DFT (r2SCAN) predicts that ordered Sn$_{0.25}$Ge$_{0.25}$Si$_{0.5}$ (I$\bar{4}$2d, #122) has a Sn c-axis RMS displacement at 298 K of 0.088 angstrom, an rms thermal displacement of Sn atoms normal to the c axis at 298 K of 0.087 angstrom, a Ge c-axis RMS displacement at 298 K of 0.083 angstrom, an rms thermal displacement of Ge atoms normal to the c axis at 298 K of 0.085 angstrom, a Si c-axis RMS displacement at 298 K of 0.086 angstrom and an rms thermal displacement of Si atoms normal to the c axis at 298 K of 0.087 angstrom. DFT (r2SCAN) predicts that Pd12PtAg3 (P4/mmm) has a per-atom electron population of the occupied Pd(4d) states of 9.3, a normalized first moment of the occupied Pd 4d projected density of states about E$_{F}$ of -2.37 eV, a per-atom electron population of the occupied Pt(5d) states of 9.0, a normalized first moment of the occupied Pt 5d projected density of states about E$_{F}$ of -2.96 eV, a per-atom electron population of the occupied Ag(4d) states of 9.8 and a normalized first moment of the occupied Ag 4d projected density of states about E$_{F}$ of -4.23 eV. DFT (r2SCAN) predicts that the Se 3d core level of CuSc5Se8 (F-43m) (reference: 2H-NbSe2, in space group 194) has a BE relative to the VBM of 53.27 eV, a XPS chemical shift of 0.17 eV, an initial-state term of the binding energy shift ΔE$_{B}$ of -0.54 eV and a final-state screening contribution to the chemical shift of 0.71 eV. DFT (r2SCAN) gives K$_{2}$RuO$_{3}$(OH)$_{2}$ (P2$_{1}$2$_{1}$2$_{1}$, #19) a nearest-neighbour O–H distance of 0.97 angstrom, a nearest-neighbour Ru–O distance of 1.74 angstrom and a nearest-neighbour K–O distance of 2.64 angstrom.